Crystal  Space group  System  Functional  Remark  Result
amorphous Al70Zr12Ba11Si7 oxide  -  -  r2SCAN+rVV10  a learned potential made the glass  density 3.67 g/cm³
C15H13AgN8O3  P-1  -  r2SCAN+rVV10 shifted to the HSE06 gap  -  589 nm refractive index along an indicatrix axis inclined at 32° to b 1.71; n at 589 nm along the indicatrix axis 56° from the crystallographic c axis 1.79; n at 589 nm along the indicatrix axis 35° from the crystallographic c axis 1.91
PbCdBr2I2  C2/m  -  DFT (LDA)  without LO-TO splitting  top zone-centre optical mode 142 cm-1
beta-YF3  -  Ca_Y  DFT-HSE06  further charges may be stable  full width at half maximum of the emission band at room temperature for electron capture at charge 0 1.09 eV